DFT results

When Imma Zn2SnO4(001) [spinel (100)] covered by P42/mnm MgF2(110) is calculated with r²SCAN+rVV10, the ideal work of separation (W_sep) is 0.619 J m-2, the d_min (film–substrate) is 2.03 Å and the interface dipole barrier is 1.72 eV.
We ran r²SCAN+rVV10 on P63mc InN(11-20) covered by I4/mmm TiGa3(001) (remark: this method failed a lab check: work of separation) and found that its ideal work of separation (W_sep) is 2.32 J m-2.
We ran r²SCAN+rVV10 on Fm-3m PbTe(100) covered by P-3m1 SnSe2(0001) and found that its ideal work of separation (W_sep) is 0.35 J m-2, its d_min (film–substrate) is 3.48 Å and its interface dipole barrier is 0.58 eV.
We ran r²SCAN+rVV10 on Im-3m Fe(100) on I4/m Ti4O5(001) and found that its ideal work of separation (W_sep) is 3.61 J m-2, its d_min (film–substrate) is 2.00 Å and its contact potential difference Φ(film) − Φ(substrate) is 1.72 eV.
When P4/nmm AcOCl(001) on P63/mmc MoTe2(0001) is calculated with r²SCAN+rVV10, the ideal work of separation (W_sep) is 0.257 J m-2, the d_min (film–substrate) is 3.69 Å and the interface dipole barrier is 0.00264 eV.
We ran r²SCAN+rVV10 on P63/mcm Y5Si3(0001) covered by P63/mcm Y5Ge3(0001) and found that its ideal work of separation (W_sep) is 2.78 J m-2, its d_min (film–substrate) is 3.03 Å and its contact potential difference Φ(film) − Φ(substrate) is -1.25 eV.
When P63/mmc Tb(0001) on F-43m AlSb(110) is calculated with r²SCAN+rVV10 (remark: this method failed a lab check: work of separation), the ideal work of separation (W_sep) is 1.99 J m-2.
When P63/mmc MoS2(0001) covered by Pm-3m Ca3PN(110) is calculated with r²SCAN+rVV10, the ideal work of separation (W_sep) is 0.69 J m-2 and the d_min (film–substrate) is 2.85 Å.
We ran r²SCAN+rVV10 on Fm-3m NaCl(100) covered by R-3m LiPb(11-20), coincidence cell 2 (remark: this method failed a lab check: work of separation) and found that its ideal work of separation (W_sep) is 0.242 J m-2.
When C2/m Sc2Si2O7(110) covered by Pm-3m ZrRh3(100) is calculated with r²SCAN+rVV10 (remark: this method failed a lab check: work of separation), the ideal work of separation (W_sep) is 1.52 J m-2.
We ran r²SCAN+rVV10 on Pm-3m CsPbBr3(110) covered by Pm-3m RbAu(110) and found that its ideal work of separation (W_sep) is 0.66 J m-2 and its d_min (film–substrate) is 2.81 Å.
When Pna21 MgSiN2(010) covered by Fd-3m LuIr2(110) is calculated with r²SCAN+rVV10 (remark: this method failed a lab check: work of separation), the ideal work of separation (W_sep) is 2.34 J m-2.
When P63/mmc WSe2(0001) covered by P-3m1 Ge2Sb2Te5(0001) is calculated with r²SCAN+rVV10, the ideal work of separation (W_sep) is 0.27 J m-2, the d_min (film–substrate) is 3.61 Å and the interface dipole barrier is 0.02 eV.
When P63/mmc InGaO3(10-10) on R-3m CuInO2(01-12) is calculated with r²SCAN+rVV10, the ideal work of separation (W_sep) is 1.13 J m-2, the d_min (film–substrate) is 2.21 Å and the interface dipole barrier is 0.10 eV.
When P2/c InNbO4(110) covered by Fm-3m Al(111) is calculated with r²SCAN+rVV10 (remark: this method failed a lab check: work of separation), the ideal work of separation (W_sep) is 1.47 J m-2.
When P21/m Pt6Si5(001) covered by Fm-3m Al(111) is calculated with r²SCAN+rVV10, the ideal work of separation (W_sep) is 2.88 J m-2, the d_min (film–substrate) is 2.42 Å and the contact potential difference Φ(film) − Φ(substrate) is -1.08 eV.